DFT results

Calculations on Y2Fe2Ga2C (C2/m, no. 12) with r2SCAN yield a net magnetic moment of 0.00 μB/atom.

With r2SCAN, we obtain for La2Zn3Al (Fmmm, no. 69) a states at the Fermi level of 0.74 per eV per atom.

With r2SCAN+rVV10, we obtain for Fm-3m LiCl(100) on R-3m CsICl2(12-32) a work of separation of 0.165 J/m², a shortest distance across of 2.53 Å and an interface dipole of 0.141 eV.

With r2SCAN+rVV10, we obtain for the interface between Ta(110) and TiSi-terminated Ti5Si3(0001) a work of separation of 4.24 J/m², a work of adhesion (at most twice the metal's surface energy) of 4.24 J/m², a contact angle of 61 degrees and a spacing of 1.91 Å.

Calculations on Ba2BrF3 (P-3m1, no. 164) with r2SCAN shifted to the HSE06 gap yield an onset of direct absorption at 1 per μm of 6.72 eV, a calculated onset above band gap of 0.01 eV, an onset of direct absorption at 10 per μm of 7.21 eV, a direct absorption at 589 nm of 0.00 per μm and an efficiency of an ideal solar cell 0.5 μm thick by direct absorption of 0.0 %.

Calculations on Sr3MgGe2 (Ibam, no. 72) with r2SCAN yield a rms displacement along one axis at 298 K (Sr) of 0.127 Å, a rms displacement along one axis at 298 K (Mg) of 0.117 Å and a rms displacement along one axis at 298 K (Ge) of 0.113 Å.

Calculations on Cd4HgSeTe4 (Imm2, no. 44) with r2SCAN+SOC (remark: doubtful: it includes the strain energy of another functional's geometry) yield a formation energy of -0.51 eV/atom.

Calculations on La2Ni3AuGe4 (P-4m2) with r2SCAN yield a unscreened plasma energy of free electrons of 4.54 eV, a least unscreened plasma energy over polarisations of 3.80 eV, a lowest plasmon of 15.06 eV, a sunlight absorbed by an opaque piece of 45 %, a daylight through a 10 nm film of 31 % and a width of hyperbolic range of 0.00 eV.

Calculations on Pd4Au4In (I4/mmm, no. 139) with r2SCAN yield a plasma frequency of 6.73 eV, a rms Fermi velocity of 8.98 ×10⁵ m/s, a resistivity times mean free path of 10.3 ×10⁻¹⁶ Ω m², a lowest plasma frequency of 6.55 eV, a highest plasma frequency of 7.07 eV and a resistivity times mean free path along best axis of 10.0 ×10⁻¹⁶ Ω m².

With r2SCAN, we obtain for AgNi2VSe4 (P-42m, no. 111) a plasma frequency of 1.16 eV, a rms Fermi velocity of 1.66 ×10⁵ m/s, a resistivity times mean free path of 68.2 ×10⁻¹⁶ Ω m², a lowest plasma frequency of 0.12 eV, a highest plasma frequency of 1.42 eV and a resistivity times mean free path along best axis of 45.7 ×10⁻¹⁶ Ω m².

With r2SCAN, we obtain for MgSc2HfS6 (R3, no. 146) a formation energy of -1.93 eV/atom.

With LDA, we obtain for C14H8Fe2N6O4S4 (P-1, no. 2) (at a pressure of 2 GPa) (remark: doubtful) a hole mass (harmonic mean over directions) of 3.944 m_e.

Calculations on IrSb (P63/mmc, no. 194) (uniaxially strained by +1.2% along [1-100]) with r2SCAN yield a density of states within about 0.2 eV of the Fermi level of 0.454 states/eV per atom, a mean Fermi velocity of 7.784 10⁵ m/s, an energy relative to the unstrained cell of 1.214 meV/atom and a uniaxial stress, positive in tension of 1.638 GPa.

Calculations on AlNbTe(001) (P4/nmm, no. 129) with r2SCAN yield a work function of 4.55 eV.

Calculations on Ni2PtSe6 (R-3, no. 148) with HSE06+D3(BJ) yield a formation energy of -0.39 eV/atom.

With r2SCAN, we obtain for pyrochlore Y2Ti2O7 (Fd-3m, no. 227) a r2SCAN gap without the coupling of 3.28 eV.

With r2SCAN, we obtain for TbCo2B2 (I4/mmm, no. 139) a percent change of axes for 1 percent of volume (a) of 0.23 and a percent change of axes for 1 percent of volume (c) of 0.53.

With HSE06 + SOC, we obtain for holes in PdP2O6 (C2/c, no. 15) (remark: The holes are so heavy that they may hop rather than move in bands, which the calculation assumes) a Seebeck coefficient at 300 K (doping 1e+18 per cm³) of 805 μV/K, a Seebeck coefficient at 300 K (doping 1e+19 per cm³) of 606 μV/K, a Seebeck coefficient at 300 K (doping 1e+20 per cm³) of 408 μV/K and a Seebeck coefficient at 300 K (doping 1e+21 per cm³) of 207 μV/K.

With r2SCAN+rVV10, we obtain for LaSeF (P63/mmc, no. 194) an electron mass (in the ab plane) of 0.87 m_e and an electron mass (along c) of 1.4 m_e.

With PBEsol, we obtain for LiCuSe (P63/mmc, no. 194) a bulk modulus of 52 GPa.

With r2SCAN+U shifted to the HSE06 gap, we obtain for Sr3LaTi2O8 (P1, no. 1) a calculated onset above band gap of 0.23 eV, an onset of direct absorption at 10 per μm of 1.74 eV and an efficiency of an ideal solar cell 0.5 μm thick by direct absorption of 23.2 %.

Calculations on C7H12N12O4S (P-1, no. 2) with r2SCAN+rVV10 yield an energy above hull of 336 meV/atom, a cohesive energy of 4.40 eV/atom and a density of 1.72 g/cm³.

Calculations on C7H5AgN4 (P21/c, no. 14) with r2SCAN+rVV10 shifted to the HSE06 gap yield an onset of direct absorption at 1 per μm of 4.45 eV, a calculated onset above band gap of 0.23 eV, an onset of direct absorption at 10 per μm of 4.59 eV, a direct absorption at 589 nm of 0.00 per μm and an efficiency of an ideal solar cell 0.5 μm thick by direct absorption of 0.0 %.

With r2SCAN with HSE06 band edges, we obtain for the Vac_Li defect in rock-salt LiH (growth conditions giving the lowest defect formation energy) a formation energy with Fermi level in mid gap of 1.81 eV.

Calculations on AgCd2GaS4 (Pmn21) (-4.5% biaxial strain in the (001) plane, other dimensions held) with r2SCAN yield a mean distance to the nearest neighbour of 2.317 Å, a shortest distance from S to its first shell of neighbours of 2.232 Å and a longest distance from S to its first shell of neighbours of 2.494 Å.

With r2SCAN+rVV10, we obtain for Sc2Nb3Si3(011) (Amm2, no. 38) a surface energy of 2.33 J/m2.

Calculations on Be4CdSSe4 (Imm2, no. 44) with r2SCAN yield a density of 4.432 g/cm³, a mean distance to the nearest neighbour of 2.225 Å, a lattice constant a of 3.723 Å, a lattice constant b of 18.69 Å, a lattice constant c of 5.347 Å and a mean distance from the Be site to its 4 nearest neighbours of 2.241 Å.

Calculations on HfTi2Zn9 (R-3m, no. 166) with r2SCAN yield a resistivity times mean free path along worst axis of 25.9 ×10⁻¹⁶ Ω m².

Calculations on VCrIrPt (Pmmm) with r2SCAN yield an electrons per atom (filled shells, Pt 5d) of 8.8 and a band centre from the Fermi level (filled shells, Pt 5d) of -4.26 eV.

Calculations on Li4FeSbO6 (C2, no. 5) with r2SCAN+U yield a sizes of spin moments (with spin-orbit coupling, Fe) of 4.00 μB.

With HSE06, we obtain for KNa2NpI6 (R3, no. 146) a calculated least direct gap of 3.62 eV.

With r2SCAN+rVV10, we obtain for Cs2O2 (Immm, no. 71) an elastic constant (C11) of 40.0 GPa, an elastic constant (C12) of 19.8 GPa, an elastic constant (C13) of 19.1 GPa, an elastic constant (C22) of 49.2 GPa, an elastic constant (C23) of 15.2 GPa and an elastic constant (C33) of 64.0 GPa.